Simulation summary

MgZnIn4O8 in F-43m, #216
functional: MACE-MPA-0 (machine-learned potential)
conventional cell volume: 738.5 Å³
number of atoms in the cell: 56

In2AlNAs2 in P3m1, #156
functional: PET-MAD-S 1.6 (machine-learned potential)
conventional cell volume: 130.7 Å³
number of formula units Z: 1

BaLaO2 in P63/mmc
functional: DFT-r2SCAN
conventional cell volume: 156.6 Å³
number of atoms in the cell: 8
volume per atom: 19.57 Å³

In2AlAs3 in Cm
functional: DFT-PBEsol
conventional cell volume: 314.1 Å³
number of atoms in the cell: 12